Simulation summary

formula  symmetry  case  functional  remark  result  lab value
Fe3Ni2  P-3m1  on the lattice of Al3Ni2  mBEEF  -  DOS near E_F (about ±0.2 eV) 0.692 states/eV per atom; spin polarization near the Fermi level -62.02 %; largest on-site spin moment 3.155 Bohr magnetons  unstrained Fe0.6Ni0.4 (alloy, Fm-3m): ordered moment 2.44 μB (polycrystal, for Fe, 298 K, disordered, neutron scattering)
tetragonal MnCo3  P4/mmm, #123  -  r2SCAN  -  ΔE_f -0.12 eV/atom  -
trigonal Mg4Rh2Ag3  P-3m1, #164  neutral Ag on the Rh site (Ag_Rh), 36-atom cell, from the pure elements  PBEsol  -  E_f 0.40 eV  -
B8 BaO  -  3d5/2 core orbital of barium  HSE06  -  binding energy relative to the valence band maximum 773.56 eV  -
orthorhombic BaGeO2S  Cmcm, #63  -  r2SCAN  -  energy above the convex hull 74 meV per atom; crystal binding energy relative to isolated atoms 4.97 eV/atom; theoretical density 4.51 g/cc  -
Hf2TiAlC4  Pmmm  -  r2SCAN+SOC  -  DOS near E_F (about ±0.2 eV) 0.318 states/eV per atom  -
SrAcVO4  I4mm  -  r2SCAN+U  -  magnetic moment 0.00 Bohr magnetons per atom  -
wurtzite InSb  P63mc  -0.75% uniaxial strain along [0001]  r2SCAN  doubtful: differences from other cells or methods may come from unequal k-meshes, smearings or other settings  lowest zone-center optical phonon frequency (negative if imaginary) 30.57 cm-1  -
monoclinic ordered BeGeAs1.5P0.5  C2, #5  hole transport  HSE06 + SOC  -  (S²σ/τ)_max at T = 300 K 8.1 ×10¹⁰ W/(m K² s); (S²σ/τ)_max at T = 600 K 29 ×10¹⁰ W/(m K² s); (S²σ/τ)_max at T = 900 K 58 ×10¹⁰ W/(m K² s)  -
tetragonal TiNi5Si  P4/mmm, #123  -  r2SCAN  -  avg. Bader charge (Ti) 1.47 e; avg. Bader charge (Ni) -0.41 e; avg. Bader charge (Si) 0.61 e  -
RbCeO(AsO4)  C2/c  -  r2SCAN  -  energy above the convex hull 16 meV per atom; crystal binding energy relative to isolated atoms 5.14 eV/atom; theoretical density 4.61 g/cc  -
orthorhombic V12Ge3P  Pmmm, #47  -  r2SCAN  -  shortest V–V distance 2.28 Å; V–P nearest-neighbor distance 2.57 Å; V–Ge nearest-neighbor distance 2.63 Å  -
monoclinic YCo3O6  C2/m, #12  O vacancy (V_O), site 8j at 0.23 0.33 0.69  r2SCAN with HSE06 band edges  -  zero-phonon line energy E_ZPL for capture of an electron by the defect with charge +1 2.54 eV; relaxation energy for electron capture in charge state +1 0.30 eV; mean phonon energy ħω for electron capture at q = +1 54 meV; Huang–Rhys factor (lower bound) for electron capture in the +1 charge state 5.5; classical barrier for nonradiative electron capture in the +1 charge state 4.26 eV; emission peak energy for radiative electron capture in charge state +1 2.25 eV  -
cubic Zr3NbO  Pm-3m, #221  -  r2SCAN  -  bulk modulus B 150 GPa  -
trigonal SrAlSnH  P3m1, #156  -  r2SCAN  -  single-crystal elastic constant C11 118 GPa; single-crystal elastic constant C12 31.4 GPa; single-crystal elastic constant C13 17.9 GPa; single-crystal elastic constant C33 58.8 GPa; single-crystal elastic constant C44 31.5 GPa; single-crystal elastic constant C14 -11.3 GPa  -
Mo2P3  P-6m2  -  HISS  -  lowest zone-center optical phonon frequency (negative if imaginary) 157.5 cm-1  -
tetragonal BeCdGe2P4 (110) surface  I-4, #82  -  DD-RSH-CAM, as a correction to r2SCAN  from the mean of two faces 0.4 eV apart  surface ionisation energy (DD-RSH-CAM) 5.63 eV; surface DD-RSH-CAM electron affinity 3.89 eV  -
monoclinic Ru3P4  C2/m, #12  -  r2SCAN+rVV10  -  theoretical density 7.27 g/cc; energy relative to competing phases 67 meV per atom; crystal binding energy relative to isolated atoms 5.50 eV/atom; total density of states (TDOS) at E_F 0.22 per eV per atom  -
monoclinic Tl3InO3  P21/m, #11  -  r2SCAN+rVV10  -  energy above the convex hull 0.0 meV per atom; crystal binding energy relative to isolated atoms 3.74 eV/atom; theoretical density 9.87 g/cc; ΔE_f with SOC -1.074 eV/atom  -
orthorhombic Cu2GeTe3  Imm2, #44  -  HSE06  -  DOS near E_F (about ±0.2 eV) 0.075 states/eV per atom  -
orthorhombic Co5Ga6  Immm, #71  -  r2SCAN+DMFT at 600 K with a fixed double counting  with mostly assumed scattering  electronic thermal conductivity κ_e in the paramagnetic state at 600 K from DMFT 26.2 W m-1 K-1  -
orthorhombic RaSi6N8  Imm2, #44  -  HSE06  -  theoretical bandgap energy 4.57 eV  -
tetragonal AgInGeTe4  I-4, #82  -  r2SCAN+rVV10 and r2SCAN  signs depend on the cell's orientation  piezoelectric stress constant (e14) 0.09 C/m²; piezoelectric stress constant (e15) 0.13 C/m²; piezoelectric stress constant (e31) 0.09 C/m²; piezoelectric stress constant (e36) 0.05 C/m²  -
SrZnBi2  I4/mmm  electrons  r2SCAN + SOC  The undoped crystal's own electrons and holes change the coefficient by 10 μV/K or more up to 10²⁰ per cm³ at 300 K, up to 10²¹ at 600 K and up to 10²¹ at 900 K, and the second set's often at heavier doping and lower temperature too. Those values hang on the overlap, and on giving electrons and holes the same relaxation time. r2SCAN can close a real gap. HSE06 gives these bands no gap  (S²σ/τ)_max at T = 300 K 79 ×10¹⁰ W/(m K² s); (S²σ/τ)_max at T = 600 K 120 ×10¹⁰ W/(m K² s); (S²σ/τ)_max at T = 900 K 100 ×10¹⁰ W/(m K² s)  -
monoclinic CaAgBiTe3  P21/m, #11  -  r2SCAN+rVV10  -  energy above the convex hull 64 meV per atom; crystal binding energy relative to isolated atoms 3.28 eV/atom; theoretical density 6.67 g/cc; ΔE_f with SOC -0.666 eV/atom  -
orthorhombic Y4BS3  Cmmm, #65  -  r2SCAN  -  DOS at the Fermi level 0.25 per eV per atom  -
VPd6Au  P4/mmm  -  r2SCAN  -  volume scaling exponent of the magnetic moment 3.02; bulk modulus B 181 GPa  -
C12H15ClO3  P21  -  r2SCAN+rVV10 shifted to the HSE06 gap  -  direct optical absorption onset E_onset at 1 μm⁻¹ 5.43 eV; theoretical absorption onset relative to the band gap 0.06 eV; direct optical absorption onset E_onset at 10 μm⁻¹ 6.47 eV; α_dir(589 nm) 0.00 per μm; ideal solar cell efficiency for a 0.5 μm thick absorber with direct absorption only 0.0 %  -
orthorhombic La4Ni3Ge8  Pmm2, #25  -  r2SCAN  -  shear modulus 52.5 GPa; Young modulus 132 GPa; Poisson coefficient 0.25; theoretical density 7.09 g/cc; bulk modulus B 89.2 GPa; universal anisotropy index (5G_V/G_R + K_V/K_R − 6) 0.12  -
triclinic C11H14ClNO3S  P-1, #2  -  r2SCAN+rVV10  -  electron effective mass m_e* at 29° to [110] 4.6 m_0; electron effective mass m_e* at 4° to [1−10] 7.8 m_0; m_e* at 2° from the ab-plane normal 47 m_0  -
tetragonal EuZn2Si2  I4/mmm, #139  -  r2SCAN  -  electron occupation of the 3p subshell per silicon atom 3.4; silicon 3p band centre (filled states only, Fermi level at zero) -3.80 eV  -
TiTa3Co7Cu  P3m1  -  r2SCAN  doubtful  lattice parameter a 4.735 Å; lattice parameter c 7.926 Å  -